We ran DFT-r2SCAN on BaNiPdSb2 [I-4m2] and found that its wavelength (dip in reflectance) is 400 nm and its reflectance (dip in reflectance) is 29 %.

We ran DFT-r2SCAN on GaZnIrRu [F4̄3m, No. 216] and found that its wavelength (dip in reflectance) is 600 nm and its reflectance (dip in reflectance) is 32 %.

We ran DFT-r2SCAN on Cu₄BaSbP₂ [P4/mmm, No. 123] and found that its wavelength (dip in reflectance) is 450 nm and its reflectance (dip in reflectance) is 27 %.

When CaSr₂Si₆ [P6/mmm, No. 191] is calculated with DFT-r2SCAN, the wavelength (dip in reflectance) is 480 nm and the reflectance (dip in reflectance) is 20 %.

We ran r2SCAN+rVV10 on Sr2RhGe [R3m] and found that its wavelength (dip in reflectance) is 570 nm and its reflectance (dip in reflectance) is 37 %.

We ran DFT-r2SCAN on Mo4Ni2C [Fd-3m] and found that its wavelength (dip in reflectance) is 470 nm and its reflectance (dip in reflectance) is 57 %.

When GaNiMgSc [F4̄3m, No. 216] is calculated with DFT-r2SCAN, the wavelength (dip in reflectance) is 460 nm and the reflectance (dip in reflectance) is 36 %.

We ran DFT-r2SCAN on Al₂IrCr [Fm3̄m, No. 225] and found that its wavelength (dip in reflectance) is 520 nm and its reflectance (dip in reflectance) is 38 %.

We ran DFT-r2SCAN on Al₄CoPr [Pmma, No. 51] and found that its wavelength (dip in reflectance) is 400 nm and its reflectance (dip in reflectance) is 51 %.

We ran DFT-r2SCAN on Ru₂SiB₂ [I4/mmm, No. 139] and found that its wavelength (dip in reflectance) is 400 nm and its reflectance (dip in reflectance) is 41 %.

When AuCu₃Sr₂As₄ [P4̄m2, No. 115] is calculated with DFT-r2SCAN, the wavelength (dip in reflectance) is 600 nm and the reflectance (dip in reflectance) is 33 %.

We ran DFT-r2SCAN on AlGa₂Mg₂ [P4/mbm, No. 127] and found that its wavelength (dip in reflectance) is 670 nm and its reflectance (dip in reflectance) is 52 %.